DFT results

With r2SCAN+rVV10, we obtain for Sn<sub>2</sub>Cr<sub>2</sub>S<sub>5</sub> (#13) a cell volume per atom of 21 Å^3/atom.
With r2SCAN, we obtain for PtNbGe (#62) a 450 nm reflectance of 49 %, a 550 nm reflectance of 52 %, a 633 nm reflectance of 51 % and a 650 nm reflectance of 51 %.
Calculations on Co<sub>2</sub>Zr<sub>2</sub>Ge<sub>2</sub>C (#12) with r2SCAN (remark: metallic, and in good metals electrons carry most of the heat) yield a ratio of bulk modulus to shear modulus of 1.89, a longitudinal sound velocity of 6.12 km/s, a shear sound velocity of 3.40 km/s, a mean sound speed of 3.79 km/s, a Debye temperature (Θ<sub>D</sub>) of 465 K and a theoretical minimum κ<sub>L</sub> of 1.2 W/mK.
With r2SCAN with HSE06 band edges, we obtain for interstitial Ti in SrTiO3 (R-3c) (in the growth that favours it most) (remark: further charges may be stable; By its imaginary polar vibration the perfect crystal would distort at 0 K, and these numbers are for the undistorted form) a formation energy in the +4 charge state with the Fermi level at the valence band maximum of -8.24 eV and a formation energy in the +3 charge state with the Fermi level at the valence band maximum of -5.57 eV.
With r2SCAN, we obtain for GaIrMg<sub>3</sub> (#59) an electric field gradient V<sub>zz</sub> at Ga of -11.4 ×10²¹ V/m², an electric field gradient asymmetry η at the gallium nucleus of 0.73, a magnitude of the Ga quadrupole coupling constant of 47.1 MHz and a highest nuclear quadrupole resonance frequency of gallium of 25.6 MHz.
With r2SCAN, we obtain for La2NiZn (Amm2) (+3% biaxial strain in the (001) plane) (remark: without LO-TO splitting) a highest phonon wavenumber at q = 0 (without LO–TO splitting) of 156 1/cm.
Calculations on AlZn<sub>2</sub>CuSr (#44) with r2SCAN yield a formation energy per atom of -0.2 eV atom⁻¹.
Calculations on a (001)-oriented Zn<sub>2</sub>Zr<sub>3</sub>O surface (#213) (t<sub>film</sub> = 5.4 Å) with LDA yield a DOS within ~0.2 eV of E<sub>F</sub> of 0.859 states/eV per atom.
Calculations on Pd3Pt2Zn2 (C2/m) with r2SCAN yield an electric field gradient V<sub>zz</sub> at Zn of 2.00 ×10²¹ V/m², an electric field gradient asymmetry η at the zinc nucleus of 0.00, a magnitude of the Zn quadrupole coupling constant of 5.90 MHz and a highest nuclear quadrupole resonance frequency of zinc of 1.77 MHz.
With r2SCAN shifted to the HSE06 gap, we obtain for strontium peroxide (#62) a lowest photon energy with direct absorption coefficient α<sub>dir</sub> ≥ 1 μm⁻¹ of 4.40 eV, a calculated E<sub>onset</sub> − E<sub>g</sub> of 0.15 eV, a lowest photon energy with direct absorption coefficient α<sub>dir</sub> ≥ 10 μm⁻¹ of 7.26 eV, an α at 589 nm (direct transitions only) of 0.00 per μm and an ideal solar cell efficiency for a 0.5 μm thick absorber with direct absorption only of 0.0 %.
Calculations on Sn<sub>4</sub>GaCu<sub>3</sub>La<sub>2</sub> (#115) with r2SCAN yield a free-carrier plasma frequency of 2.96 eV, a square root of the mean-square Fermi velocity of 5.49 ×10⁵ m/s, a resistivity–mean free path product (ρλ) of 35.7 ×10⁻¹⁶ Ω m², a minimum plasma frequency of 1.54 eV, a maximum Drude plasma frequency of 3.46 eV and an electrical resistivity times electron mean free path (ρ·λ) for transport along the best axis of 27.7 ×10⁻¹⁶ Ω m².
Calculations on SnGaSc<sub>4</sub>O (#63) with r2SCAN yield a net spin moment of 0.1 μB per atom.
Calculations on NiCdPbF<sub>6</sub> (#163) with r2SCAN+U yield an electron mass m* in the basal (ab) plane of 0.63 mₑ and an electron effective mass along [001] of 0.76 mₑ.
Calculations on SnIn<sub>5</sub>Pt<sub>3</sub> (#15) with r2SCAN yield an orbital-resolved DOS at E<sub>F</sub> for Pt 5d (eV⁻¹ per Pt atom) of 0.19, an orbital-resolved DOS at E<sub>F</sub> for In 5s (eV⁻¹ per In atom) of 0.068, an orbital-resolved DOS at E<sub>F</sub> for In 5p (eV⁻¹ per In atom) of 0.31, an orbital-resolved DOS at E<sub>F</sub> for Sn 5s (eV⁻¹ per Sn atom) of 0.058 and an orbital-resolved DOS at E<sub>F</sub> for Sn 5p (eV⁻¹ per Sn atom) of 0.34.
Calculations on SbNO (Cc) (+1% biaxial strain in the (001) plane) with DD-r2SCANH yield a calculated band-gap energy of 3.7 eV.
With r2SCAN, we obtain for Al<sub>3</sub>Ni<sub>4</sub>Ti (#123) an imaginary part of the interband dielectric function at 3 eV of 12 and an imaginary part of the interband dielectric function at 5 eV of 9.0.
With HSE06, we obtain for ZnCd<sub>2</sub>MgSi<sub>4</sub>As<sub>8</sub> (#81) a calculated band-gap energy of 1.8 eV.
With HSE06+SOC, we obtain for holes in RhBi<sub>2</sub>AgO<sub>6</sub> (#146) a Seebeck coefficient at 300 K and a carrier concentration of 1e+18 cm⁻³ of 693 μV K⁻¹, a Seebeck coefficient at 300 K and a carrier concentration of 1e+19 cm⁻³ of 495 μV K⁻¹, a Seebeck coefficient at 300 K and a carrier concentration of 1e+20 cm⁻³ of 299 μV K⁻¹ and a Seebeck coefficient at 300 K and a carrier concentration of 1e+21 cm⁻³ of 122 μV K⁻¹.
Calculations on lutetium arsenate (#88) (lattice fixed to that of LuVO<sub>4</sub>) with HSE06 yield a calculated minimum direct band gap of 5.728 eV.
Calculations on Zn<sub>6</sub>HgCdS<sub>8</sub> (#156) with DD-r2SCANH yield a calculated band-gap energy of 2.3 eV.
Calculations on Sn<sub>3</sub>Ir<sub>4</sub>MgY<sub>2</sub> (#115) with r2SCAN yield an abs. cross section per particle volume (small sphere in water, 400–700 nm) of 17 μm²/μm³ and an abs. cross section per particle volume (small sphere in water, 700–1350 nm) of 6.7 μm²/μm³.
With r2SCAN+U, we obtain for ReFeMn<sub>2</sub>O<sub>6</sub> (#146) a calculated band-gap energy of 0.3 eV.
With SOGGA11-X, we obtain for Be<sub>4</sub>Se<sub>3</sub>O (#215) (-2% [110] uniaxial strain) a calculated band-gap energy of 4.3 eV.
With r2SCAN+rVV10, we obtain for MnLaBaSe<sub>3</sub> (#63) a worst-axis ρ<sub>0λ</sub> of 85.2 ×10⁻¹⁶ Ω m² and a transport spin polarisation of -82 %.
With r2SCAN, we obtain for pyrite-type rhodium dioxide a free-carrier plasma frequency of 2.42 eV, a square root of the mean-square Fermi velocity of 2.58 ×10⁵ m/s, a resistivity–mean free path product (ρλ) of 23.2 ×10⁻¹⁶ Ω m² and a transport spin polarisation of -15 %.
With r2SCAN, we obtain for IrRh<sub>2</sub>Sc (#65) a bulk elastic modulus of 229 GPa.
With r2SCAN, we obtain for Np<sub>2</sub>H<sub>2</sub>SeS (#164) an E_above_hull of 0.0 meV/atom, an energy of cohesion of 4.67 eV atom⁻¹, a density ρ of 9.38 g/cc and a ΔH<sub>f</sub> (incl. SOC) of -1.466 eV atom⁻¹.
Calculations on a (0001)-oriented Fe<sub>3</sub>ZrGe<sub>2</sub> surface (#194) with r2SCAN yield a vacuum work function of 2.6 eV.
Calculations on Ga<sub>2</sub>Rh<sub>4</sub>CrCd (#123) with MS-PBEl yield a largest local spin magnetic moment μ<sub>spin</sub> of 2.677 Bohr magnetons.
Calculations on Ti<sub>3</sub>CN<sub>2</sub> (#71) with r2SCAN yield a worst-axis ρ<sub>0λ</sub> of 10.2 ×10⁻¹⁶ Ω m².
With r2SCAN, we obtain for MnAgOS (#129) a log-log slope of magnetic moment versus volume of 0.18 and an incompressibility K of 73.3 GPa.
Calculations on SnPdLa (#62) with r2SCAN yield a shear elastic modulus of 28.9 GPa, an elastic modulus (E) of 77.3 GPa, a Poisson's ratio (μ) of 0.34, a density ρ of 8.20 g/cc, an incompressibility K of 80.2 GPa and a universal anisotropy of 0.40.